r²SCAN run on Tm₂Cu(SO₄)₂(TeO₃)₂ (P1̄, triclinic) finished: elastic constant (C24) = -0.8 GPa, elastic constant (C25) = -5.9 GPa, elastic constant (C26) = -3.7 GPa, elastic constant (C34) = -0.8 GPa, elastic constant (C35) = -2.6 GPa, elastic constant (C36) = 11.6 GPa
r2SCAN shifted to the HSE06 gap + spin-orbit coupling run on Ba₃PbTe₄ (Pmmm, orthorhombic) finished: calculated onset above band gap = 0.19 eV, onset of direct absorption at 10 per μm = 1.90 eV
r2SCAN+rVV10 run on CuSeO₃ (P2₁/m, monoclinic) finished: electron mass (along a) = 1.6 m_e, electron mass (along b) = 4.4 m_e
r²SCAN run on SrCaPd2Ga4 (Amm2) finished: interband ε2 (0.5 eV) = 46, interband ε2 (0.75 eV) = 46, interband ε2 (1 eV) = 33, interband ε2 (1.25 eV) = 26, interband ε2 (1.5 eV) = 18, interband ε2 (2 eV) = 12
SCAN run on MgCd₅Se₃Te₃ (Pm, monoclinic) finished: mean electron mass = 0.10 m_e
r²SCAN run on Ti₄As₃ (I4̄3d, cubic) finished: highest phonon energy = 34 meV
r²SCAN run on SnNb₃O₆ (P6₃/mcm, hexagonal) finished: shear modulus = 58.0 GPa, Young's modulus = 151 GPa, Poisson ratio = 0.30, density = 5.79 g/cm³, hydrostatic bulk modulus = 115 GPa, universal anisotropy index = 5.7
r²SCAN run on AgS₂O₇ (P1̄, triclinic) finished: hole mass (at 20° from [10−1]) = 1.2 m_e, hole mass (at 15° from [1−11]) = 2.4 m_e